DFT results

HSE06 with spin–orbit coupling predicts that holes in monoclinic LiYO2 (P21/c) has a thermopower S with 1e+18 carriers/cm³ at 600 K of 807 uV/K, a thermopower S with 1e+19 carriers/cm³ at 600 K of 608 uV/K, a thermopower S with 1e+20 carriers/cm³ at 600 K of 410 uV/K and a thermopower S with 1e+21 carriers/cm³ at 600 K of 213 uV/K.